Q: What does r²SCAN give for trigonal Mg₇Zr₂ (P-31m)?
A: The DOS(EF) is 0.47 per eV per atom.

Task: estimate the r²SCAN result for tetragonal Cr₃Ir₅ (I4/mmm).
Answer: DOS(EF) 0.68 per eV per atom

Task: estimate the r²SCAN result for tetragonal MnCo₂InC (P4/mmm).
Answer: DOS(EF) 0.38 per eV per atom

Q: What does r²SCAN+rVV10 give for monoclinic Rb₂Ce₂ScS₆ (C2/m)?
A: The DOS(EF) is 0.93 per eV per atom.

Task: estimate the r²SCAN result for trigonal Ba₃Y₂ReO₉ (P-3m1).
Answer: DOS(EF) 0.14 per eV per atom

Task: estimate the r²SCAN result for tetragonal UAl₂Si (P4/mmm).
Answer: DOS(EF) 0.53 per eV per atom

Q: What does r²SCAN give for monoclinic BaLaAu₂ (P2₁/m)?
A: The DOS(EF) is 0.89 per eV per atom.

Q: What does r²SCAN give for monoclinic AuAlSn (C2/m)?
A: The DOS(EF) is 0.29 per eV per atom.

Task: estimate the r²SCAN result for A15 V₃Rh.
Answer: DOS(EF) 0.50 per eV per atom

Task: estimate the r²SCAN result for monoclinic Mg₂Au₂Ga₃ (C2/m).
Answer: DOS(EF) 0.26 per eV per atom

Task: estimate the r²SCAN result for orthorhombic BaMgAg₂Ga (Imm2).
Answer: DOS(EF) 0.55 per eV per atom

Task: estimate the r²SCAN result for tetragonal Hf₄TiZn (P4/mmm).
Answer: DOS(EF) 0.84 per eV per atom

Task: estimate the r²SCAN result for ScIrCuSi2 (I-4m2).
Answer: DOS(EF) 0.59 per eV per atom

Q: What does r²SCAN give for monoclinic Ca₂Co₂Ga₃ (C2/m)?
A: The DOS(EF) is 0.47 per eV per atom.

Task: estimate the r²SCAN result for monoclinic CaY₂ScSe₄ (P2/m).
Answer: DOS(EF) 0.49 per eV per atom

Task: estimate the r²SCAN result for tetragonal Mg₄Au₅Sn (P4/mmm).
Answer: DOS(EF) 0.27 per eV per atom

Task: estimate the r²SCAN result for orthorhombic Cr₂CoIr (Pmm2).
Answer: DOS(EF) 0.67 per eV per atom

Task: estimate the r²SCAN result for WCrRh6 (P-6m2).
Answer: DOS(EF) 0.85 per eV per atom

Q: What does r²SCAN give for orthorhombic Ba₂TaOS₃ (Immm)?
A: The DOS(EF) is 0.18 per eV per atom.

Task: estimate the r²SCAN result for hexagonal Y₃Mg₃Rh₂Ag (P-62m).
Answer: DOS(EF) 0.65 per eV per atom

Task: estimate the r²SCAN result for monoclinic Sc₄Mg₃Ag₂ (C2/m).
Answer: DOS(EF) 0.69 per eV per atom

Task: estimate the r²SCAN result for monoclinic Au₃InAl (P2₁/m).
Answer: DOS(EF) 0.26 per eV per atom

Q: What does r²SCAN give for hexagonal MgNi₃Ge₂ (P6₃/mmc)?
A: The DOS(EF) is 0.44 per eV per atom.

Q: What does r²SCAN give for monoclinic Li₅Mg₇ (C2/m)?
A: The DOS(EF) is 0.33 per eV per atom.

Q: What does r²SCAN give for rhombohedral Sr₃CaZn₈ (R3m)?
A: The DOS(EF) is 0.60 per eV per atom.

Q: What does r²SCAN give for monoclinic LaZnIn₄ (P2₁/m)?
A: The DOS(EF) is 0.41 per eV per atom.

Q: What does r²SCAN give for monoclinic Ni₂RhCu₃ (P2₁/m)?
A: The DOS(EF) is 0.81 per eV per atom.

Q: What does r²SCAN give for cubic Y₆Zn₂₃P (Fm-3m)?
A: The DOS(EF) is 0.32 per eV per atom.

Task: estimate the r²SCAN+rVV10 result for As2Te5 (C2/m).
Answer: DOS(EF) 0.041 per eV per atom

Q: What does r²SCAN give for hexagonal Pt₂AsTe (P-6m2)?
A: The DOS(EF) is 0.61 per eV per atom.

Q: What does r²SCAN give for TiFeRhIn (F-43m)?
A: The DOS(EF) is 0.62 per eV per atom.

Task: estimate the r²SCAN+U result for rhombohedral K₄NaCe₃O₈ (R-3m).
Answer: DOS(EF) 0.68 per eV per atom